Computed values

NbAu$_2$ in P6/mmm by vdW-DF3-opt2 => conventional cell volume 51.51 Å³, number of atoms in the cell 3
CaF2-type platinum dialuminide by EAM (force field) => unit cell volume (Z = 4) 202.7 Å³, volume per atom 16.90 Å³
Mn$_4$AsCl$_5$ in Cmmm by r2SCAN+U => volume of the conventional unit cell (Z = 2) 439.2 Å³
Li12UN6 in R-3 by r²SCAN => conventional cell volume (hexagonal axes) 601.9 Å³, number of formula units Z 3, volume per atom 10.56 Å³
HfTi3N2 in Imma by PBEsol => unit cell volume 307.7 Å³, number of formula units Z 4, volume per atom 12.82 Å³
Cs2PdSe4 in C2/m by r2SCAN+rVV10 => unit-cell volume (14 atoms) 477.0 Å³, volume per atom 34.07 Å³
ErInO3 in P63cm by r²SCAN => unit cell volume 410.7 Å³, number of atoms in the cell 30
ZrAuInSn in Pmmm by PET-OMat-S (machine-learned potential) => cell volume V 85.21 Å³, number of atoms in the cell 4
tetragonal double perovskite strontium zinc tungstate by PBEsol => conventional cell volume 246.8 Å³, number of atoms in the cell 20
YRhIn in P$\bar{6}$2m by r²SCAN => cell volume 190.0 Å³, number of atoms in the cell 9
HgCdSeTe in Pmm2 by PBE => unit cell volume 132.7 Å³, number of atoms in the cell 4, volume per atom 33.18 Å³
Mg$_4$In$_4$Sn in Cm by PET-OMAD-S (machine-learned potential) => cell volume V 419.0 Å³, number of atoms in the cell 18, volume per atom 23.28 Å³